Computed values

Formula  Space group  Case  Functional  Remark  Result
Cd3Se2S  Cc  In substitutional on Cd, Wyckoff position 4a at (0.0, 0.24, 0.51), chemical potentials most favourable to the defect  r2SCAN+rVV10 with HSE06 band edges  -  formation energy with Fermi level at valence band top (charge +1) -1.35 eV; formation energy with Fermi level at valence band top (charge 0) 0.32 eV
K2AgCeCl8  P-1  -  hybrid DFT (HSE06)  -  sizes of the largest moments within atomic spheres (Ag) 0.41 μB; sizes of the largest moments within atomic spheres (Cl) 0.13 μB
A-site-ordered perovskite TbCu3Fe4O12  -  -  r2SCAN+U  -  mean electron mass 14.00 m_e
Fe2Ni  Cmcm  -  DFT (r2SCAN)  -  width of hyperbolic range 0.00 eV; mean interband ε2 from 800 to 2500 nm 25
Zn2PN3  Cmc21  -  DFT (r2SCAN)  -  electronic permittivity 5.03; ionic permittivity 5.43; refractive index 2.24; birefringence 0.014; reflectance below the gap 0.147; electronic polarisability 8.57 Å³ per formula unit
LaMgIn  P-62m  -  DFT (r2SCAN)  -  shear modulus 34.6 GPa; Young's modulus 84.1 GPa; Poisson ratio 0.22; density 5.36 g/cm³; hydrostatic bulk modulus 49.1 GPa; universal anisotropy index 0.38
Na3InCl6  R3  P = 4 GPa  DFT (r2SCAN)  -  theoretical band gap 4.6 eV
BaCaLa2Te4  P2/m  -  r2SCAN+rVV10  -  reflectance (450 nm) 21 %; reflectance (550 nm) 13 %; reflectance (633 nm) 11 %; reflectance (650 nm) 11 %
GaN(10-10) [P63mc] with an AlGaN2(010) [Pmc21] [wurtzite (10-10)] overlayer  -  -  r2SCAN+rVV10 with HSE06 band edges  -  valence offset (film less substrate) -0.434 eV; conduction offset (film less substrate) 0.755 eV
Ti4NiAu3  P4/mmm  -  MACE-MPA-0 (machine-learned potential)  -  volume 16 Å³/atom
NbV2Se4  C2/m  -  DFT (r2SCAN)  -  elastic constant (C11) 139 GPa; elastic constant (C12) 42.6 GPa; elastic constant (C13) 46.2 GPa; elastic constant (C22) 116 GPa; elastic constant (C23) 41.6 GPa; elastic constant (C33) 155 GPa
Rb3LaO3  Imma  -  r2SCAN shifted to the HSE06 gap  -  refractive index at long wavelengths 1.78; electronic permittivity 3.17; refractive index at 589 nm 1.83; birefringence at long wavelengths 0.035; birefringence at 589 nm 0.036; onset of direct absorption at 1 per μm 3.41 eV
RbKNaAs  F-43m  -  hybrid DFT (HSE06)  -  mean electron mass 0.12 m_e
glassy Zn0.55Sn0.3In0.15O1.38  -  -  r2SCAN+rVV10  a learned potential made the glass  Cahill-Pohl minimum thermal conductivity at 300 K 0.92 W/(m K); Cahill-Pohl minimum thermal conductivity at high temperature 1.0 W/(m K); longitudinal speed of sound 5.03 km/s; transverse speed of sound 2.52 km/s
Sc4FeZn3  P4/mmm  -  DFT (r2SCAN)  -  log moment slope with log volume 1.32; hydrostatic bulk modulus 77.4 GPa
Li3Ni4Cu  Pmna  -  G₀W₀@r2SCAN  -  lifetime of electrons at 2 eV by G0W0 5.1 fs; inelastic mean free path of electrons at 2 eV by G0W0 3.9 nm; inelastic mean free path of electrons at 5 eV by G0W0 1.35 nm; lifetime of holes at 2 eV by G0W0 1.7 fs; inelastic mean free path of holes at 2 eV by G0W0 0.2 nm
α-CaB4O7  -  -  PBE0  -  theoretical band gap 8.3 eV
GaAlSb2  I-42d  -  HSE06 + SOC  -  undoped conductivity over relaxation time (600 K) 4.7e-05 ×10¹⁸ per Ω m s; undoped conductivity over relaxation time (900 K) 0.0052 ×10¹⁸ per Ω m s
3C-SiC  -  interstitial Zn  DD-RSH-CAM  further charges may be stable  transition level above valence band (+2/+1) 2.29 eV; transition level below conduction band (+2/+1) 0.17 eV; transition level below conduction band (+1/0) 0.04 eV
GeAsSe  -  Te substituting for As in a sheet, 1 in 12  DFT-PBEsol  doubtful  substitution energy 0.4 eV
Sr2CdO3  Immm  (001) surface, 10.4 Å film  DFT-PBEsol  -  surface electron affinity 1.6 eV
NbW3Te6Se2  Pmm2  -  r2SCAN+rVV10  -  interband ε2 (0.5 eV) 5.3; interband ε2 (0.75 eV) 1.4; interband ε2 (1 eV) 0.72; interband ε2 (1.25 eV) 0.90; interband ε2 (1.5 eV) 3.2; interband ε2 (2 eV) 10
cubic InP  F-43m  S substitutional on P adjacent to a Si substitutional on In  DFT (r2SCAN)  -  transition level above valence band (+2/+1) 1.04 eV
HfSe3  P21/m  T = 600 K  r2SCAN+rVV10  -  cubic forces at classical thermal displacements percent of harmonic 25; four phonon percent of heat carrying phonons scattering 18; tunnelling percent of conductivity 6